DFT results

| crystal | symmetry | system | theory | result |
|---|---|---|---|---|
| HfCoGe | P4/nmm | Si substituting for Ge, 1 in 8 | r2SCAN meta-GGA | cell parameter a 3.776 Å; lattice parameter c 6.351 Å; mean dopant-site bond length (CN = 4) 2.321 Å; change in cell volume per atom -0.602 % |
| Ge2SiO6 | Ibam | - | r2SCAN shifted to the HSE06 gap | static refractive index n(0) 1.56; electronic dielectric constant 2.43; n(589 nm) 1.57; Δn (long-wavelength limit) 0.011; double refraction for 589 nm light 0.011; V-number 63 |
| CrF6 | R-3, no. 148 | - | r2SCAN+rVV10 | frequency of the lowest Γ-point optical mode (negative values denote imaginary frequencies) 104.5 cm^-1 |
| Mo2NbSi6 | C222, no. 21 | -1% biaxial strain in the (001) plane | SevenNet-0 (machine-learned potential) | frequency of the lowest Γ-point optical mode (negative values denote imaginary frequencies) 97.21 cm^-1 |
| FeAg3C6N6 | P-31m | P substituting for C, 1 in 12 | PBEsol+DMFT | largest paramagnetic-state d-shell local moment at long times 0.895 Bohr magnetons; largest equal-time local magnetic moment of any d shell 1.642 Bohr magnetons |
| IrMnY | Imma, no. 74 | - | r2SCAN meta-GGA | shear modulus G 57 GPa; Young's modulus E 149 GPa |
| Pm-3m MgAu(110) on Fd-3m ZrW2(110), fit 3 | - | - | r2SCAN+rVV10 | work of separation 3.10 J/m^2; shortest film–substrate distance 2.78 Å; work function difference (MgAu minus ZrW2) 0.0224 eV |
| AgCu4Ho | F-43m, no. 216 | - | r2SCAN meta-GGA | CIELAB lightness 82; a* coordinate in CIELAB color space -5; colour coordinate b* 7; chroma (C*ab) 8 |
| Zr5HfC5 | C2/m, no. 12 | - | Meep, on r2SCAN | wire-grid polarisation extinction ratio for 248 nm light 36.8 dB; wire grid polarizer transmission (248 nm) 43 % |
| PtMn2Te | I4/mmm, no. 139 | - | r2SCAN+rVV10 | maximum local magnetic moment 3.97 Bohr magnetons; saturation magnetization 0.00 T; abs(P(EF)) 0.00 %; E(lowest non-FM order) − E(FM) -113 meV per magnetic atom |
| cubic La2O3 | Ia-3 | O vacancy, in the growth that favours it most | r2SCAN with HSE06 band edges | defect formation energy ΔHD,q (q = +2, EF = EV) -6.58 eV; defect formation energy ΔHD,q (q = +1, EF = EV) -3.62 eV; defect formation energy ΔHD,q (q = 0, EF = EV) 0.52 eV; defect formation energy ΔHD,q (q = -1, EF = EV) 4.94 eV |
| SnZrAu2 | P4/mmm, no. 123 | - | r2SCAN meta-GGA | interband ε2 at 0.5 eV 38; interband ε2 at 0.75 eV 34; interband ε2 at 1 eV 26; interband ε2 at 1.25 eV 19; interband ε2 at 1.5 eV 17; interband ε2 at 2 eV 20 |